Calculations on NbBiRbCs₄O₃ (space group Cmc2₁) with r2SCAN+rVV10 yield a cell volume V (Z = 4) of 1560 Å³ and a volume per atom of 39.00 Å³.
Calculations on disilver selenide (space group Pbcm) with r2SCAN+D4 yield a unit cell volume of 253.7 Å³ and a number of atoms in the cell of 12.
Calculations on Ga₄P₃As (space group Amm2) with AM05 yield a unit cell volume (16 atoms) of 338.6 Å³.
With HSE06, we obtain for SiGe (space group Imm2) a volume of the unit cell of 180.4 Å³ and a number of formula units Z of 4.
Calculations on Al₆Au₅HgMg₁₁LiO₂₄ (space group P-1) with r2SCAN+rVV10 yield a volume of the unit cell (48 atoms) of 489.1 Å³.
With rVV10, we obtain for Sn₂ZrS₄Se₂ (space group P3m1) a cell volume V (Z = 1) of 220.2 Å³ and a volume per atom of 24.46 Å³.
With GGA-PBEsol, we obtain for HgTe (space group F-43m) (remark: doubtful) a cell volume (8 atoms) of 276.4 Å³.
With r²SCAN, we obtain for CoNiSi2 (space group Pmc21) a unit-cell volume of 93.27 Å³ and a number of formula units Z of 2.
Calculations on LuHgIn (space group P63mc) with GGA-PBEsol yield a volume of the unit cell of 139.0 Å³, a number of formula units Z of 2 and a volume per atom of 23.17 Å³.
Calculations on CaPbTi2O6 (space group I-42m) with SevenNet-0 (machine-learned potential) yield a volume of the conventional unit cell (Z = 2) of 240.5 Å³.
With HSE06, we obtain for Pb₂ZnBeP₂As₂ (space group P1) a cell volume of 188.2 Å³ and a number of formula units Z of 1.
Calculations on Li4CrO5 (space group F-43m) with r2SCAN+U yield a unit cell volume (40 atoms) of 514.8 Å³.
With r²SCAN, we obtain for Ti₄YN₅ (space group P-1) a cell volume of 882.4 Å³, a number of atoms in the cell of 80 and a volume per atom of 11.03 Å³.
With r2SCAN+D3(BJ), we obtain for simple cubic elemental tin a volume of the unit cell of 28.00 Å³ and a number of atoms in the cell of 1.
Calculations on LiAu₂Gd (space group Fm-3m) with HSE06 yield a unit cell volume of 332.5 Å³, a number of formula units Z of 4 and a volume per atom of 20.78 Å³.
With LDA, we obtain for GeSi₅C₆ (space group P-4m2) a conventional cell volume of 125.4 Å³ and a number of formula units Z of 1.
With rev-vdW-DF2, we obtain for PdCaP (space group P6₃/mmc) a unit cell volume of 118.4 Å³, a number of formula units Z of 2 and a volume per atom of 19.73 Å³.
With HSE06, we obtain for Pt2B (space group P4/mmm) a volume of the conventional unit cell (Z = 1) of 38.45 Å³ and a volume per atom of 12.82 Å³.
Calculations on Au₂NaRb (space group I4/mcm) with r2SCAN+rVV10 yield a unit cell volume (16 atoms) of 445.1 Å³.
With r²SCAN, we obtain for TaAl₂C₃ (space group P-3m1) a conventional cell volume of 61.58 Å³, a number of formula units Z of 1 and a volume per atom of 10.26 Å³.
With r²SCAN, we obtain for Ga₂CuY₂ (space group C2/m) a cell volume V (20 atoms) of 417.0 Å³ and a volume per atom of 20.85 Å³.
With GGA-PBEsol, we obtain for FeSi2 (space group Fm-3m) a unit cell volume (12 atoms) of 152.5 Å³.
With r2SCAN+rVV10, we obtain for TiHf₇O₁₆ (space group P1) a unit cell volume of 260.6 Å³ and a number of formula units Z of 1.
Calculations on zinc-blende aluminum monophosphide (space group F-43m) with TPSS yield a unit cell volume (Z = 4) of 165.6 Å³ and a volume per atom of 20.70 Å³.
Calculations on copper monoxide (space group P4₂/mmc) with GGA-PBE yield a unit-cell volume of 44.72 Å³, a number of formula units Z of 2 and a volume per atom of 11.18 Å³.
Calculations on Ag₄Mg₂Sc₃ (space group P-3m1) with r²SCAN yield a unit cell volume (Z = 1) of 176.4 Å³ and a volume per atom of 19.60 Å³.
Calculations on In2Ga2P2SbAs (space group P2) with BLYP yield a unit-cell volume of 228.1 Å³ and a number of atoms in the cell of 8.
Calculations on AlCd₈Au₆ (space group R-3) with r²SCAN yield a cell volume (hexagonal axes) of 929.7 Å³ and a number of atoms in the cell of 45.
Calculations on PaPtKTe₃ (space group Cmcm) with r2SCAN+rVV10 yield a unit-cell volume of 728.9 Å³ and a number of formula units Z of 4.
Calculations on Pb₂In₈AsP₃ (space group Pm) with r2SCAN+rVV10 yield a volume of the conventional unit cell of 345.3 Å³, a number of formula units Z of 1 and a volume per atom of 24.66 Å³.
Calculations on MnCuO₂ (space group C2/m) with r2SCAN+U yield a unit cell volume (8 atoms) of 92.72 Å³ and a volume per atom of 11.59 Å³.
Calculations on Al₂NiTi₂ (space group R3m) with GGA-PBEsol yield a unit cell volume (hexagonal axes) of 225.2 Å³, a number of formula units Z of 3 and a volume per atom of 15.01 Å³.